Simulation summary

[r2SCAN+rVV10] Th2La5KO2 (C2/m, no. 12): total magnetic moment per formula unit = 0.00 μB
[r²SCAN] Li4O3 (R3m, no. 160) (remark: the magnetic order is undecided): total magnetic moment per formula unit = 0.18 μB
[r²SCAN] Pd2Ti (I4/mmm, no. 139): total magnetic moment per formula unit = 0.00 μB
[HSE06] TaCoIrNi (Pmmm): total magnetic moment per formula unit = 1.08 μB
[r2SCAN+rVV10] Cs6BaBr8 (R-3): total magnetic moment per formula unit = 0.00 μB
[r2SCAN+U] CrNiF6 (R-3, no. 148): total magnetic moment per formula unit = 0.00 μB
[r²SCAN] InPt2La (P63/mmc, no. 194): total magnetic moment per formula unit = 0.00 μB
[r2SCAN+rVV10] Ag2NOF7 (P1): total magnetic moment per formula unit = 0.00 μB
[r²SCAN] GdBC (P-6m2): total magnetic moment per formula unit = 0.00 μB
[r²SCAN] Ruddlesden-Popper Fe2La2BaO7: total magnetic moment per formula unit = 0.00 μB
[GGA-PBE] LuOI (P4/nmm): total magnetic moment per formula unit = 0.00 μB
[r²SCAN] Ba2ZrSi2O8 (P-3): total magnetic moment per formula unit = 0.00 μB
[vdW-DF-cx] ReTiSe4 (P-6m2, no. 187): total magnetic moment per formula unit = 0.00 μB
[r²SCAN] magnesium molybdate (P-1, no. 2): total magnetic moment per formula unit = 0.00 μB
[GGA-PBEsol] Cu3Au-type PtNi3: total magnetic moment per formula unit = 2.35 μB
[r2SCAN+rVV10] YBF (P-3m1, no. 164) (remark: the magnetic order is undecided): total magnetic moment per formula unit = 0.15 μB
[PBEsol+SOC] MnScAsO (P4/nmm, no. 129) (remark: other calculations of this phase find no net moment): total magnetic moment per formula unit = 1.74 μB
[r²SCAN] Al3NiGe (R3m, no. 160): total magnetic moment per formula unit = 0.00 μB
[r²SCAN] Ga4Ru5Zr (P4/mmm, no. 123): total magnetic moment per formula unit = 0.8 μB
[r²SCAN] Be2B2O5 (I-42m, no. 121): total magnetic moment per formula unit = 0.00 μB
[r2SCAN+rVV10] MnHgTe (P4/nmm, no. 129): total magnetic moment per formula unit = 0.00 μB
[r2SCAN+rVV10] Ru3NaP3 (I4/mmm, no. 139): total magnetic moment per formula unit = 0.00 μB
[r²SCAN] PuNa5O6 (C2/m, no. 12) (remark: the magnetic order is undecided): total magnetic moment per formula unit = 1.00 μB
[vdW-DF-cx] B20 manganese silicide (P213, no. 198): total magnetic moment per formula unit = 0.9 μB